Computed values

Q: What does DFT-r2SCAN give for PrCoGe3 in I4mm?
A: The density of states at the Fermi energy is 0.34 per eV per atom.

Task: estimate the DFT-r2SCAN result for Rb₃Nd₂SmO₆ in C2/m.
Answer: Rb 4p electron count per atom (filled states) 5.9, Rb 4p-band center vs. VBM (occupied states) -9.90 eV, Nd 5d electron count per atom (filled states) 1.3, Nd 5d-band center vs. VBM (occupied states) -1.43 eV, Sm 5d electron count per atom (filled states) 1.3 and Sm 5d-band center vs. VBM (occupied states) -1.42 eV

Q: What does r²SCAN+SOC give for In₂Ga₂N₃As in Pm?
A: The volume is 15.9 Å^3/atom.

Task: estimate the DFT-r2SCAN result for Mg₄PtBi in C2/c.
Answer: Pt-5d N(E_F) per eV per Pt atom 0.11, Bi-6s N(E_F) per eV per Bi atom 0.021 and Bi-6p N(E_F) per eV per Bi atom 0.29

Task: estimate the DFT-r2SCAN result for CsPrSiO₄ in P2₁/m.
Answer: O 2p electron count per atom (filled states) 5.1 and O 2p-band center vs. VBM (occupied states) -1.65 eV

Task: estimate the DFT-r2SCAN result for cubic double perovskite strontium magnesium tungstate.
Answer: bulk modulus B 146 GPa

Q: What does DFT-r2SCAN give for erbium disilicide in I4₁/amd?
A: The L* value is 83, the CIE 1976 a* coordinate is -1, the CIELAB yellow-blue coordinate b* is 4 and the C* (CIELAB color) is 4.

Q: What does r²SCAN+rVV10 give for CoAg₅ in Cmmm (remark: not the ground state; doubtful: it includes the strain energy of another functional's geometry)?
A: The ΔE_f is 0.18 eV/atom.

Task: estimate the r²SCAN+U result for LaBiFe₂O₆ in R3.
Answer: volumetric mass density 7.50 g/cm³

Q: What does r²SCAN+U give for CoSc₂SnO₆ in R3?
A: The maximum local spin magnetic moment μ_spin within a sphere is 2.60 μ_B.

Task: estimate the DFT-r2SCAN result for the (105) surface of TcCoAl in I4mm.
Answer: surface energy σ 2.44 J/m2

Task: estimate the DFT-PBEsol result for ZrCu₂Ge in Fm3̄m.
Answer: ΔE_f -0.17 eV/atom

Q: What does DFT-HSE06 give for alpha-titanium in P6₃/mmc (+0.5% biaxial strain in the (10-10) plane)?
A: The calculated energy band gap is 0.00 eV.
In experiments on unstrained Ti (P63/mmc), the band gap is 0 eV (a metal, no gap).

Q: What does r²SCAN with HSE06 band edges give for a Si substitutional on Nb in B-niobium pentoxide?
A: The unpaired-spin count for q = +3 is 2 and the unpaired-spin count for q = -1 is 0.00.

Q: What does DFT-r2SCAN give for Zr₇NbC₈ in Fm3̄m?
A: The shear modulus is 182 GPa and the modulus of elasticity is 437 GPa.

Task: estimate the DFT-r2SCAN result for YZrN₂ in R3̄m.
Answer: Zr–N nearest-neighbor distance 2.30 Å and Y–N nearest-neighbor distance 2.42 Å